Simulation summary

formula  symmetry  theory  S_vib(50 K) [J/(mol K)]  S_vib(100 K) [J/(mol K)]  S_vib(200 K) [J/(mol K)]  S_vib(298 K) [J/(mol K)]  S_vib(600 K) [J/(mol K)]  S_vib(1000 K) [J/(mol K)]
Ba3Ge6O9N4  P3  r2SCAN  51  152  339  486  805  1069